First-principles data

With r2SCAN meta-GGA, we obtain for Mg4Ir2GaSi (space group P-6m2) a N(EF) of 0.49 per eV per atom.

With r2SCAN meta-GGA, we obtain for Sr8Pd3Ag2 (space group Cmmm) a N(EF) of 0.48 per eV per atom.